Simulation summary

## orthorhombic Tl<sub>2</sub>P<sub>2</sub>S<sub>6</sub> in Immm
r²SCAN results
rms displacement along one axis at 0 K (Tl): 0.054 Å
rms displacement along one axis at 0 K (P): 0.053 Å
rms displacement along one axis at 0 K (S): 0.066 Å

## δ′-niobium mononitride
r²SCAN results
rms displacement along one axis at 0 K (Nb): 0.028 Å
rms displacement along one axis at 0 K (N): 0.049 Å

## B-type erbium monosilicate
r²SCAN results
rms displacement along one axis at 0 K (Er): 0.030 Å
rms displacement along one axis at 0 K (Si): 0.039 Å
rms displacement along one axis at 0 K (O): 0.056 Å

## BaPtIrO6 in P312
r²SCAN results
rms displacement along one axis at 0 K (Ba): 0.039 Å
rms displacement along one axis at 0 K (Pt): 0.028 Å
rms displacement along one axis at 0 K (Ir): 0.028 Å
rms displacement along one axis at 0 K (O): 0.057 Å

## orthorhombic BaPdS<sub>2</sub> in Cmcm
r2SCAN+rVV10 results
rms displacement along one axis at 0 K (Ba): 0.043 Å
rms displacement along one axis at 0 K (Pd): 0.040 Å
rms displacement along one axis at 0 K (S): 0.053 Å

## monoclinic Ca<sub>2</sub>AlTaO<sub>6</sub> in P2<sub>1</sub>/c
r²SCAN results
rms displacement along one axis at 0 K (Ca): 0.048 Å
rms displacement along one axis at 0 K (Al): 0.042 Å
rms displacement along one axis at 0 K (Ta): 0.026 Å
rms displacement along one axis at 0 K (O): 0.054 Å

## orthorhombic K<sub>2</sub>MnO<sub>4</sub> (potassium manganate(VI)) in Pnma
r2SCAN+U results
rms displacement along one axis at 0 K (K): 0.064 Å
rms displacement along one axis at 0 K (Mn): 0.045 Å
rms displacement along one axis at 0 K (O): 0.077 Å

## tetragonal HfTiSi<sub>2</sub>O<sub>8</sub> in I-4m2
r²SCAN results
rms displacement along one axis at 0 K (Hf): 0.026 Å
rms displacement along one axis at 0 K (Ti): 0.038 Å
rms displacement along one axis at 0 K (Si): 0.038 Å
rms displacement along one axis at 0 K (O): 0.054 Å